First-principles data

According to DFT-r2SCAN, Cs2Rb3ReO6 (C2/m) has an E$_{hull}$ of 0.0 meV atom⁻¹, a cohesive energy E$_{c}$ of 4.12 eV per atom, a ρ$_{calc}$ of 5.59 g/cc and an E$_{form}$ (SOC) of -1.768 eV per atom. At the DFT-r2SCAN level, La4O4SeS2 (Amm2) shows an E$_{hull}$ of 2 meV atom⁻¹, a cohesive energy E$_{c}$ of 6.37 eV per atom and a ρ$_{calc}$ of 5.60 g/cc.